First-principles data

orthorhombic B2 Ca1 Rh2 [No. 70] was studied in r2SCAN, where its mass per unit volume equals 6.19 g cm⁻³, its formation energy with respect to competing phases equals -39 meV/atom, its E_coh per atom equals 5.77 eV atom⁻¹ and its density of states at the Fermi energy equals 0.16 per eV per atom.
Within r2SCAN+rVV10, tetragonal silicon diarsenide (SiAs₂) [No. 111] is found to have a mass per unit volume of 4.50 g cm⁻³, a formation energy with respect to competing phases of 132 meV/atom, an E_coh per atom of 3.62 eV atom⁻¹ and a density of states at the Fermi energy of 0.24 per eV per atom. Measurements on SiAs2 (Pbam) find a density of 4.3 g/cm³.
orthorhombic Co1 Fe1 O12 Ta4 [No. 65] was studied in r2SCAN+U, where its mass per unit volume equals 8.23 g cm⁻³ and its formation energy with respect to competing phases equals 0 meV/atom.
Within PBEsol, Au2CdSn7 [R3m] is found to have a mass per unit volume of 7.59 g cm⁻³ and a density of states at the Fermi energy of 0.28 per eV per atom.
Within r2SCAN+U, triclinic Co3 Li2 O5 [No. 2] is found to have a mass per unit volume of 5.42 g cm⁻³ and a formation energy with respect to competing phases of 78 meV/atom.
Within r2SCAN+U, monoclinic Ac2 Fe1 Mg1 O6 [No. 12] is found to have a mass per unit volume of 8.40 g cm⁻³ and a formation energy with respect to competing phases of 1 meV/atom.
TiTc3 [Fm-3m] was studied in r2SCAN, where its mass per unit volume equals 9.77 g cm⁻³, its formation energy with respect to competing phases equals 56 meV/atom, its E_coh per atom equals 6.13 eV atom⁻¹ and its density of states at the Fermi energy equals 0.70 per eV per atom.
Mg2BN2Cl [Imm2] was studied in r2SCAN, where its mass per unit volume equals 2.43 g cm⁻³, its formation energy with respect to competing phases equals 44 meV/atom and its E_coh per atom equals 4.76 eV atom⁻¹. When Mg2BN2Cl (orthorhombic) is measured, the density is 2.385 g/cm³ (powder, X-ray density).